r2SCAN predicts that MnPtGa (space group #187) has a states at the Fermi level of 0.37 per eV per atom.

r2SCAN gives NbPt9In2 (space group #123) a states at the Fermi level of 0.38 per eV per atom.

r2SCAN predicts that YCo4Si6 (space group #121) has a states at the Fermi level of 0.42 per eV per atom.

r2SCAN predicts that Y2ZnGa (space group #123) has a states at the Fermi level of 0.60 per eV per atom.

r²SCAN+rVV10 gives Sc2Po3 (space group #12) a states at the Fermi level of 0.021 per eV per atom.

r2SCAN gives Ba2CuN2 (space group #139) a states at the Fermi level of 0.30 per eV per atom.

r2SCAN predicts that LaAgAl2 (space group #63) has a states at the Fermi level of 0.61 per eV per atom.

r2SCAN predicts that ScRuGa (space group #189) has a states at the Fermi level of 0.66 per eV per atom.

r2SCAN predicts that VFeZn (space group #156) has a states at the Fermi level of 0.53 per eV per atom.

r2SCAN gives Y2Sc3Si4 (space group #14) a states at the Fermi level of 0.76 per eV per atom.

r2SCAN predicts that La2Ni2GeP (space group #187) has a states at the Fermi level of 0.50 per eV per atom.

r²SCAN+rVV10 gives MnInSn2Se5 (space group #36) a states at the Fermi level of 0.15 per eV per atom.

r2SCAN predicts that MnPd2As (space group #225) has a states at the Fermi level of 0.39 per eV per atom.

r2SCAN predicts that Ca2MgIn2 (space group P4/mbm) has a states at the Fermi level of 0.55 per eV per atom.

r2SCAN gives Y3MgSc3S8 (space group #166) a states at the Fermi level of 0.29 per eV per atom.

r²SCAN+rVV10 predicts that Ce3Pt3Bi4 (space group I-43d) has a states at the Fermi level of 1.01 per eV per atom.